PBEsol+DMFT predicts that Ti₃VSe₃Te₅ [P3m1, no. 156] has an electronic heat capacity coefficient of 25.38 mJ/(mol K²).

r2SCAN, harmonic, at constant volume gives Ca3MoO6 [R-3] a constant-volume heat capacity at 298 K (r2SCAN, harmonic approximation) of 195 J/(mol K).

first-order quasi-harmonic phonons in HSE06 (with r2SCAN's k-mesh correction) predicts that Ba3CrN3 [P63/m] has a HSE06 direction-averaged linear CTE at room temperature of 12.6 10⁻⁶/K, an average linear CTE (300–1000 K, HSE06) of 12.66 10⁻⁶/K, a HSE06 Grüneisen parameter γ at room temperature of 0.50, a (∂P/∂T)_V at room temperature (HSE06) of 0.73 MPa/K, a B_Reuss at room temperature from HSE06 of 17.4 GPa and a specific heat at constant pressure at room temperature calculated with HSE06 of 147.0 J/(mol K).

r²SCAN gives KN2 [C2/m] an energy above the convex hull of 0.0 meV/atom, a cohesion energy of 3.69 eV/atom, a Fermi-level density of states of 0.40 per eV per atom, a γ_bare of 2.82 mJ/(mol K²) and a crystallographic density Dx of 2.01 g/cm³.

r²SCAN predicts that Mg₂Pd₄Au₃ [C2/m, no. 12] has an energy above the convex hull of 32 meV/atom, a cohesion energy of 3.82 eV/atom, a Fermi-level density of states of 0.27 per eV per atom, a γ_bare of 5.85 mJ/(mol K²), a crystallographic density Dx of 12.24 g/cm³ and a ΔHf (incl. SOC) of -0.476 eV/atom.

r²SCAN predicts that Ti₃VSn₂N₂ [P3m1, no. 156] has an energy above the convex hull of 67 meV/atom, a cohesion energy of 5.40 eV/atom, a Fermi-level density of states of 0.58 per eV per atom, a γ_bare of 10.96 mJ/(mol K²), a crystallographic density Dx of 6.72 g/cm³ and a ΔHf (incl. SOC) of -1.042 eV/atom.

r²SCAN predicts that ScHfNi₂Sn₂ [P3m1, no. 156] has an energy above the convex hull of 72 meV/atom, a cohesion energy of 4.96 eV/atom, a Fermi-level density of states of 0.65 per eV per atom, a γ_bare of 9.18 mJ/(mol K²), a crystallographic density Dx of 8.81 g/cm³ and a ΔHf (incl. SOC) of -0.592 eV/atom.

r²SCAN predicts that LaTaNbRu2 [I-4m2] has an energy above the convex hull of 86 meV/atom, a cohesion energy of 6.45 eV/atom, a Fermi-level density of states of 0.73 per eV per atom, a γ_bare of 8.55 mJ/(mol K²), a crystallographic density Dx of 9.79 g/cm³ and a ΔHf (incl. SOC) of -0.268 eV/atom.

PBEsol+DMFT predicts that the (100) facet of TiCo₅ [Cmmm, no. 65] (3.5 Å film) has an electronic heat capacity coefficient of 201.30 mJ/(mol K²).

r²SCAN predicts that CoNb₃S₆ [P6₃22, no. 182] has an energy above the convex hull of 0.0 meV/atom, a cohesion energy of 5.38 eV/atom, a Fermi-level density of states of 0.37 per eV per atom, a γ_bare of 8.7 mJ/(mol K²) and a crystallographic density Dx of 5.04 g/cm³. As measured, it has a density of 5.14 g/cm³ (X-ray).

PBEsol+DMFT gives TaTiMoS₆ [P3m1, no. 156] an electronic heat capacity coefficient of 5.877 mJ/(mol K²).

r²SCAN gives LiHoSe₂ [R-3m, no. 166] a vibrational entropy S_vib at T = 50 K of 17.6 J/(mol K), a vibrational entropy S_vib at T = 100 K of 54.8 J/(mol K), a vibrational entropy S_vib at T = 200 K of 112.0 J/(mol K), a vibrational entropy S_vib at T = 298 K of 149.6 J/(mol K), a vibrational entropy S_vib at T = 600 K of 217.6 J/(mol K) and a vibrational entropy S_vib at T = 1000 K of 268.4 J/(mol K).

r²SCAN gives YPdZn [Pnma, no. 62] an energy above the convex hull of 0.0 meV/atom, a cohesion energy of 4.00 eV/atom, a Fermi-level density of states of 0.47 per eV per atom, a γ_bare of 3.30 mJ/(mol K²) and a crystallographic density Dx of 7.44 g/cm³.

PBEsol+DMFT at 600 K with a fixed double counting predicts that Tm₆Ni₂Hg [Immm, no. 71] (remark: 4f levels left out) has a magnetic-ion contribution to the states at the poorer edge of the DMFT gap (0 if there is no gap or a wide band sets it) of 0.00 % and an electronic heat capacity coefficient by DMFT of 19.98 mJ/(mol K²).

r²SCAN predicts that RhIrPt₂ [Pmm2, no. 25] has an energy above the convex hull of 36 meV/atom, a cohesion energy of 5.97 eV/atom, a Fermi-level density of states of 1.27 per eV per atom, a γ_bare of 11.92 mJ/(mol K²), a crystallographic density Dx of 19.47 g/cm³ and a ΔHf (incl. SOC) of 0.006 eV/atom.

PBEsol+DMFT gives ZrCo₂P₂ [P-3m1, no. 164] (at 3 GPa) an electronic heat capacity coefficient of 13.500 mJ/(mol K²).